| Crystal | Space group | Case | Theory | Remark | Result |
|---|---|---|---|---|---|
| ZnAlON | Pmn21, No. 31 | - | r2SCAN meta-GGA | - | modulus of elasticity in shear 86 GPa; modulus of elasticity in tension 222 GPa |
| VNi | Pmma, No. 51 | - | r2SCAN meta-GGA | - | 400–700 nm absorption cross section per volume of a sphere in water in the small-particle limit 9.0 μm²/μm³; 700–1350 nm absorption cross section per volume of a sphere in water in the small-particle limit 3.7 μm²/μm³ |
| GaSnSe3 | P-31m | +1.5% biaxial strain in the (0001) plane | DFT-LDA | - | calculated band gap E_g 0.00 eV |
| MgAu6Ge2 | C2/m, No. 12 | - | r2SCAN meta-GGA | - | 400–700 nm absorption cross section per volume of a sphere in water in the small-particle limit 16 μm²/μm³; 700–1350 nm absorption cross section per volume of a sphere in water in the small-particle limit 3.9 μm²/μm³ |
| R-3c AlF3(10-14) on I-43m Li3NbO4(110) | - | - | r²SCAN+rVV10 | - | work of separation W_sep 1.28 J m⁻²; shortest distance across the interface 1.74 Å; interface dipole potential 3.28 eV |
| GaB3As4 | R3m, No. 160 | P = 10 GPa | r2SCAN meta-GGA | - | calculated band gap E_g 0.00 eV |
| EuRh(PO4)2 | C2/m, No. 12 | - | r2SCAN meta-GGA | - | net magnetic moment μ 0.03 Bohr magnetons per atom |
| pseudobrookite Ga2TiO5 | - | - | HSE06 hybrid DFT | - | net magnetic moment μ 0.00 Bohr magnetons per atom |
| Sr2Pt4Al3Sn | P-4m2, No. 115 | - | r2SCAN meta-GGA | - | interband part of Im ε(ω) at a photon energy of 0.5 eV 87; interband part of Im ε(ω) at a photon energy of 0.75 eV 44; interband part of Im ε(ω) at a photon energy of 1 eV 31; interband part of Im ε(ω) at a photon energy of 1.25 eV 31; interband part of Im ε(ω) at a photon energy of 1.5 eV 20; interband part of Im ε(ω) at a photon energy of 2 eV 15 |
| Sc3CoNi8 | R3m, No. 160 | - | r2SCAN meta-GGA | - | ρλ figure of merit along the worst transport axis 17.6 ×10⁻¹⁶ Ω m²; spin polarisation of the current 5 % |
| beta-PdH | - | - | r2SCAN meta-GGA | - | c33 211 GPa; c44 63.7 GPa; c66 63.7 GPa |
| Tl2PbUBr8 | P-1, No. 2 | - | r²SCAN+U | - | effective mass of holes at an angle of 11° to [1−11] 1.7 m₀; effective mass of holes at an angle of 18° to [1−1−1] 3.3 m₀; effective mass of holes at an angle of 2° to [110] 7.1 m₀ |
| CaPdBN | P4/nmm | - | r2SCAN meta-GGA | - | interband part of Im ε(ω) at a photon energy of 3 eV 11; interband part of Im ε(ω) at a photon energy of 5 eV 4.2 |
| CrAs | P63/mmc, No. 194 | - | r2SCAN meta-GGA | - | formation enthalpy -0.40 eV/atom |
| AgO | I41/a | holes | r²SCAN with spin–orbit coupling | The undoped crystal's own electrons and holes change the coefficient by 10 μV/K or more up to 10¹⁹ per cm³ at 300 K, up to 10²⁰ at 600 K and up to 10²¹ at 900 K, and the second set's often at heavier doping and lower temperature too. Those values, of which some even have their sign reversed, hang on the gap, and on giving electrons and holes the same relaxation time. r2SCAN usually makes a gap too narrow. HSE06 gives these bands a gap of 0.89 eV | Seebeck coefficient α for a doping density of 1e+18/cm³ at 600 K -48 μV/K; Seebeck coefficient α for a doping density of 1e+19/cm³ at 600 K -19 μV/K; Seebeck coefficient α for a doping density of 1e+20/cm³ at 600 K 187 μV/K; Seebeck coefficient α for a doping density of 1e+21/cm³ at 600 K 156 μV/K |
| Pm-3m LaMg(100)/P63mc BeO(10-10) interface | - | - | r²SCAN+rVV10 | this method failed a lab check: work of separation | work of separation W_sep 0.98 J m⁻² |
| amorphous Se-In-Sn (14 at.% In and 8 at.% Sn, balance Se) | - | - | r²SCAN+rVV10 | a learned potential made the glass | mass density (ρ) 4.95 g/cm³ |
| Na2AuP | Cmcm, No. 63 | temperature: 600, bands: hse06, carriers: electrons, doping: 19 | AMSET without the carriers' screening of phonons (r²SCAN's bands fitted to HSE06's, with spin-orbit coupling) | - | AMSET thermopower at n = 10¹⁹ cm⁻³ and T = 600 K -274 μV/K; (S²σ)_max (n-type, T = 600 K, AMSET) 13.8 μW/(cm K²); AMSET power factor at 600 K and optimal electron doping along the most favourable axis 33.1 μW/(cm K²); n-type power factor anisotropy at 600 K (AMSET, best-axis peak over worst-axis value at the same doping) 9.3; ZT at optimal n-type doping (T = 600 K, assumed κ_L) 0.53 |
| RbBaScSi3O9 | P21/c, No. 14 | substitutional Mg on the Sc site | r²SCAN with HSE06 band edges | further charges may be stable | no. of unpaired electrons for defect charge 0 1; no. of unpaired electrons for defect charge -1 0.00 |
| Sr4V4O11 | C2/c | - | HSE06 hybrid DFT | - | calculated direct band gap 1.68 eV; calculated density 5.19 g/cm³; formation energy ΔE_cp relative to the most competing phases 36 meV atom⁻¹ |
| Ta5W4Ru | P4/mmm, No. 123 | - | r2SCAN meta-GGA | - | density of states N(E) averaged over approximately E_F ± 0.2 eV 0.494 states/eV per atom |
| VTeSe4 | P-1, No. 2 | - | HSE06 hybrid DFT | - | calculated band gap E_g 0.00 eV |
| K3ScNb2O8 | P-3m1, No. 164 | - | MACE-MPA-0 (machine-learned potential) | - | c44 13.25 GPa; VRH Poisson's ratio 0.251; longitudinal sound velocity v_l (polycrystalline) 4.673 km/s; shear sound speed (polycrystalline) 2.694 km/s; Debye temperature Θ_D from the average sound velocity 344.4 K |
| NaLiO2 | P63/mmc, No. 194 | - | r²SCAN-L | - | effective mass of electrons 0.63 m₀ |
| ZrRuRhGa | F-43m, No. 216 | - | HSEsol | - | VRH Poisson's ratio 0.278; longitudinal sound velocity v_l (polycrystalline) 6.146 km/s; shear sound speed (polycrystalline) 3.410 km/s; Debye temperature Θ_D from the average sound velocity 459.7 K |
| Ta5B6 | Cmmm, No. 65 | temp. 300 K | r2SCAN meta-GGA | metallic, and in good metals electrons carry most of the heat; the lattice part leaves out scattering by electrons, so may be too high | lattice thermal conductivity κ_L in the a direction 91 W/(m·K); phonon thermal conductivity along b 47 W/(m·K); lattice part of the thermal conductivity along c 71 W/(m·K) |
| YP3N6 | Fdd2, No. 43 | - | HSE06 hybrid DFT | - | volume per atom 12.5 Å3/atom |
| WRu3Ga2 | P4/mmm, No. 123 | - | r2SCAN meta-GGA | - | average imaginary part of the interband relative permittivity (800–2500 nm) 19 |
| Hf2Ni2Pd | P4/mbm, No. 127 | - | r2SCAN meta-GGA | - | interband part of Im ε(ω) at a photon energy of 0.5 eV 86; interband part of Im ε(ω) at a photon energy of 0.75 eV 61; interband part of Im ε(ω) at a photon energy of 1 eV 42; interband part of Im ε(ω) at a photon energy of 1.25 eV 26; interband part of Im ε(ω) at a photon energy of 1.5 eV 25; interband part of Im ε(ω) at a photon energy of 2 eV 15 |
| Al3BC | P63/mmc | - | r²SCAN with spin–orbit coupling | The undoped crystal's own electrons and holes change the coefficient by 10 μV/K or more up to 10¹⁸ per cm³ at 600 K and up to 10¹⁹ at 900 K, and the second set's often at heavier doping and lower temperature too. Those values hang on the gap, and on giving electrons and holes the same relaxation time. r2SCAN usually makes a gap too narrow. HSE06 gives these bands a gap of 0.99 eV | intrinsic carrier concentration at 600 K 7.8e+16 cm^-3; intrinsic carrier concentration at 900 K 1.4e+18 cm^-3 |
| Hf2MoB2 | P4/mbm, No. 127 | - | r2SCAN meta-GGA | - | first-neighbor distance r(B–B) 1.84 Å; minimum Hf–B interatomic distance 2.52 Å; minimum Mo–B interatomic distance 2.58 Å |
| Zn16TiGe8Si7N32 | P1 | - | r²SCANh | - | volume per atom 10.8 Å3/atom |